Cu2O2SSeY2 (space group P4mm, No. 99); GW (G0W0@r2SCAN); quasiparticle weight at the valence band maximum: 0.74; quasiparticle weight at the conduction band minimum: 0.80
Ag2AlBaF8 (space group P-1, No. 2); r2SCAN + spin-orbit coupling; orbital magnetic moment of silver with spins along [0.26 1 −0.83]: 0.023 μ_B; orbital magnetic moment of silver with spins along [−0.03 1 0.56]: 0.068 μ_B